{"compound": "CuPdBr6", "space_group": "C2/m", "method": "r²SCAN+rVV10", "heat of formation [eV per atom]": -0.3}